Within DFT-r2SCAN, rhombohedral Pd6PtGe2 (space group #166) is found to have a CIE L* of 82, an a* value of 1, a CIELAB b* of 4 and a CIELAB chroma C* of 4. tetragonal CrFe6Ge (space group #123) was studied in DFT-r2SCAN, where its average Bader volume per Cr atom equals 10.9 Å3, its average Bader volume per Fe atom equals 11.7 Å3 and its average Bader volume per Ge atom equals 14.5 Å3. cubic RbCaIrH6 (space group #216) was studied in DFT (LDA), where its static εr equals 12.6. monoclinic Tl2ZrI8 (space group #12) was studied in r²SCAN+rVV10, where its n(Tl 6s) per atom summed over filled states equals 1.8, its barycentre of the filled part of the Tl 6s band referenced to the valence band edge Ev equals -4.50 eV, its n(Tl 6p) per atom summed over filled states equals 1.2, its n(Zr 4d) per atom summed over filled states equals 2.6, its n(I 5p) per atom summed over filled states equals 5.2 and its barycentre of the filled part of the I 5p band referenced to the valence band edge Ev equals -1.80 eV. monoclinic CaLaMgTaO6 (space group #4) was studied in DFT-HSE06, where its theoretical bandgap equals 6.02 eV. Within PET-OMat-S (machine-learned potential), tetragonal HgZnSn2Sb4 (space group #82) is found to have a volume per atom of 34.6 A^3/atom. Within DFT-r2SCAN, Ag4Zn2Sn (space group I4/mmm) is found to have an Ag 4d partial density of states at the Fermi level per eV per Ag atom of 0.042, a Zn 3d partial density of states at the Fermi level per eV per Zn atom of 0.005, a Sn 5s partial density of states at the Fermi level per eV per Sn atom of 0.047 and a Sn 5p partial density of states at the Fermi level per eV per Sn atom of 0.61. Within vdW-DF2, Al on the Sn site (site 1 of 2) in orthorhombic Ba2AuSn3 (space group #69) (1 out of 12) (remark: doubtful: it includes the strain energy of another functional's geometry) is found to have a substitution energy E_sub of -0.21 eV. the (310) tetragonal chromium(II) fluoride surface (space group #136) was studied in DFT-r2SCAN, where its E_surf equals 0.23 J m-2. Within r²SCAN + spin-orbit coupling, electrons in orthorhombic Ca3InP3 (space group #62) is found to have a S (300 K, doping 1e+18 cm⁻³) of -422 μV K⁻¹, a S (300 K, doping 1e+19 cm⁻³) of -231 μV K⁻¹, a S (300 K, doping 1e+20 cm⁻³) of -85 μV K⁻¹ and a S (300 K, doping 1e+21 cm⁻³) of -15 μV K⁻¹. Within DFT-r2SCAN, tetragonal ZrTi2In (space group #123) is found to have a n(Zr 4d) per atom summed over filled states of 3.3, an occupied Zr 4d band center relative to the Fermi level of -1.60 eV, a n(Ti 3d) per atom summed over filled states of 2.8, an occupied Ti 3d band center relative to the Fermi level of -1.37 eV, a n(In 5s) per atom summed over filled states of 1.2 and an occupied In 5s band center relative to the Fermi level of -6.39 eV. Electrons in rock-salt barium telluride was studied in r²SCAN + spin-orbit coupling, where its maximum S²σ/τ at 300 K equals 10 ×10¹⁰ W/(m K² s), its maximum S²σ/τ at 600 K equals 29 ×10¹⁰ W/(m K² s) and its maximum S²σ/τ at 900 K equals 51 ×10¹⁰ W/(m K² s). Within DFT-r2SCAN, tetragonal LaBiV2O8 (space group #82) is found to have a formation energy per atom of -2.69 eV atom⁻¹. Within r²SCAN+U, tetragonal SrCaCuO2Cl2 (space group #107) is found to have an EFG Vzz (O) of 9.43 ×10²¹ V/m², an oxygen electric field gradient (EFG) asymmetry parameter of 0.27, a magnitude of CQ(O) of 5.84 MHz and a highest nuclear quadrupole resonance frequency of oxygen of 1.73 MHz. Within DFT-r2SCAN, cubic Y4PtIn (space group #216) (remark: metallic, and in good metals electrons carry most of the heat) is found to have a B/G ratio of 2.30, a vl of 3.93 km s⁻¹, a shear-wave speed cs of 2.06 km s⁻¹, a mean sound velocity vm of 2.31 km s⁻¹, a TD of 228 K and a minimum lattice contribution to the thermal conductivity of 0.50 W m⁻¹ K⁻¹. Within PBEsol + spin-orbit coupling, Pt2Sn3 (space group P63/mmc) is found to have a plasma energy ħω_p of 5.1 eV, an rms Fermi velocity √⟨v_F²⟩ of 0.81 ×10⁶ m/s, a density of states at the Fermi level for both spins of 0.32 per eV per atom, a λ of 0.40, a transport e-ph coupling strength (λtr) of 0.39 and a phonon energy at 50% of the integrated transport EPC strength λtr of 8.6 meV. Within DFT-HSE06, Mg5PdZn (space group P4/mmm) (remark: without LO-TO splitting) is found to have a top zone-centre optical mode of 285 cm⁻¹. Within DFT-r2SCAN, Sr3Rh2PaO9 (space group C2/m) is found to have a volume per atom of 13.6 A^3/atom. Ag7Al3 (space group C2/m) was studied in DFT-r2SCAN, where its interband ε2 at 0.5 eV equals 60, its interband ε2 at 0.75 eV equals 29, its interband ε2 at 1 eV equals 16, its interband ε2 at 1.25 eV equals 12, its interband ε2 at 1.5 eV equals 12 and its interband ε2 at 2 eV equals 13. Within DFT-r2SCAN, TbCoSn (space group Pnma) is found to have a resistivity × MFP, worst axis of 50.7 ×10⁻¹⁶ Ω m². Within DFT-r2SCAN, orthorhombic Gd2Ni2Zn (space group #71) is found to have a ρ of 8.92 g/cm3, a ΔE vs. competing phases of -15 meV/atom, a cohesive energy (E_coh) of 4.14 eV atom⁻¹ and a density of states at the Fermi level of 0.61 per eV per atom. tetragonal FrK2NbO4 (space group #121) was studied in DFT-HSE06, where its theoretical bandgap equals 5.08 eV. orthorhombic Ca3P4 (space group #43) was studied in r²SCAN + spin-orbit coupling (remark: The undoped crystal's own electrons and holes change the coefficient by 10 μV/K or more up to 10¹⁹ per cm³ at 900 K, and the second set's often at heavier doping and lower temperature too. Those values hang on the gap, and on giving electrons and holes the same relaxation time. r2SCAN usually makes a gap too narrow. HSE06 gives these bands a gap of 1.47 eV), where its σa/τ (undoped, 600 K) equals 0.00024 ×10¹⁸ per Ω m s, its σa/τ (undoped, 900 K) equals 0.013 ×10¹⁸ per Ω m s, its undoped electrical conductivity over relaxation time along the b axis at 600 K equals 0.00051 ×10¹⁸ per Ω m s, its undoped electrical conductivity over relaxation time along the b axis at 900 K equals 0.028 ×10¹⁸ per Ω m s, its intrinsic c-axis conductivity per unit relaxation time (σc/τ) at T = 600 K equals 0.00059 ×10¹⁸ per Ω m s and its intrinsic c-axis conductivity per unit relaxation time (σc/τ) at T = 900 K equals 0.032 ×10¹⁸ per Ω m s. GaBr (space group C2/m) was studied in r²SCAN+rVV10, where its interlayer d-spacing of the bulk equals 6.22 angstrom and its d_min (interlayer, atom to atom) equals 3.66 angstrom.